Computed values

We ran r2SCAN+rVV10 on Ru<sub>8</sub>Te<sub>19</sub>Zn<sub>3</sub> [#36] and found that its formation energy per atom is -0.40 eV atom⁻¹.
We ran SevenNet-l3i5 (machine-learned potential) on RuAgBi2O6 [R3] and found that its formation energy per atom is -0.91 eV atom⁻¹.
When Cs2Pr2ThTe6 [C2/m] is calculated with r2SCAN+rVV10, the formation energy per atom is -1.61 eV atom⁻¹.
We ran DFT (r2SCAN) on Ga<sub>4</sub>Ti<sub>3</sub>Zn [#53] and found that its formation energy per atom is -0.41 eV atom⁻¹.
When Ca2Pd3O5 [P42/nmc] is calculated with DFT (r2SCAN), the formation energy per atom is -1.65 eV atom⁻¹.
We ran DFT (PBEsol) on AuF<sub>6</sub>Sb [#148] and found that its formation energy per atom is -1.73 eV atom⁻¹.
We ran r2SCAN+rVV10 on K<sub>3</sub>Sc<sub>2</sub>Te<sub>6</sub>U [#12] and found that its formation energy per atom is -1.40 eV atom⁻¹.
We ran r2SCAN+SOC on NbAuAl2 [P4/mmm] and found that its formation energy per atom is -0.48 eV atom⁻¹.
We ran DFT (r2SCAN) on Au<sub>2</sub>GaPdSc<sub>4</sub> [#166] and found that its formation energy per atom is -0.82 eV atom⁻¹.
When IrPt<sub>2</sub>W<sub>3</sub> [#123] is calculated with DFT (PBEsol), the formation energy per atom is -0.23 eV atom⁻¹.
When La<sub>4</sub>Pd<sub>2</sub>Rh [#8] is calculated with DFT (r2SCAN), the formation energy per atom is -0.69 eV atom⁻¹.
We ran hybrid DFT (HSE06) on Zr2CdN [Cmcm] and found that its formation energy per atom is -1.06 eV atom⁻¹.
We ran DFT (r2SCAN) on Cu<sub>3</sub>Y<sub>2</sub>Zn<sub>5</sub> [#115] and found that its formation energy per atom is -0.28 eV atom⁻¹.
We ran DFT (r2SCAN) on AlLi<sub>5</sub>O<sub>4</sub> [#61] and found that its formation energy per atom is -2.40 eV atom⁻¹.
We ran PET-OMat-S (machine-learned potential) on Br<sub>6</sub>SeTl<sub>2</sub> [#87] and found that its formation energy per atom is -0.65 eV atom⁻¹.
We ran PBE0 on K3Ta(O2)4 [I-42m] and found that its formation energy per atom is -1.45 eV atom⁻¹.
When KMoNa<sub>3</sub>O<sub>5</sub> [#12] is calculated with DFT (r2SCAN), the formation energy per atom is -2.07 eV atom⁻¹.
When Ag<sub>3</sub>Bi<sub>2</sub>Rb<sub>3</sub> [#166] is calculated with r2SCAN+rVV10, the formation energy per atom is -0.30 eV atom⁻¹.
We ran OFR2 on BSb<sub>2</sub>Ti<sub>6</sub> [#189] and found that its formation energy per atom is -0.58 eV atom⁻¹.
We ran DFT (r2SCAN) on Au<sub>6</sub>Cu<sub>2</sub>Ge [#12] and found that its formation energy per atom is 0.04 eV atom⁻¹.
We ran r2SCAN+rVV10 on FeNb<sub>2</sub>Se<sub>6</sub> [#12] and found that its formation energy per atom is -0.75 eV atom⁻¹.
We ran PET-OMat-S+D3(BJ) (machine-learned potential) on AgCu<sub>2</sub>Li<sub>3</sub>P<sub>2</sub>S<sub>8</sub> [#5] and found that its formation energy per atom is -0.68 eV atom⁻¹.
When Al8PAs7 [R3m] is calculated with AM05 (remark: doubtful: it includes the strain energy of another functional's geometry), the formation energy per atom is -0.41 eV atom⁻¹.
We ran vdW-DF-C09 on AsGaSiTe [#156] (remark: doubtful: it includes the strain energy of another functional's geometry) and found that its formation energy per atom is -0.10 eV atom⁻¹.
We ran SCAN on Cs<sub>2</sub>F<sub>4</sub>InRb [#10] (remark: doubtful: it includes the strain energy of another functional's geometry) and found that its formation energy per atom is -2.55 eV atom⁻¹.
When Cr<sub>3</sub>H<sub>12</sub>K<sub>2</sub>Na [#15] is calculated with DFT (r2SCAN), the formation energy per atom is -0.16 eV atom⁻¹.
We ran MS-PBEl on BrClIn<sub>2</sub>Te<sub>2</sub> [#8] (remark: doubtful: it includes the strain energy of another functional's geometry) and found that its formation energy per atom is -0.60 eV atom⁻¹.
We ran r2SCAN+rVV10 on Bi<sub>3</sub>S<sub>6</sub>Si [#36] and found that its formation energy per atom is -0.43 eV atom⁻¹.
We ran r2SCAN+rVV10 on As<sub>4</sub>La<sub>2</sub>Sn [#115] and found that its formation energy per atom is -0.97 eV atom⁻¹.
We ran DFT (r2SCAN) on Cr<sub>5</sub>Pt<sub>3</sub> [#65] and found that its formation energy per atom is -0.34 eV atom⁻¹.
We ran DFT (r2SCAN) on AlF [#129] and found that its formation energy per atom is -1.77 eV atom⁻¹.
We ran hybrid DFT (HSE06) on AlB<sub>4</sub>In [#51] (2:2 superlattice) and found that its formation energy per atom is 0.35 eV atom⁻¹.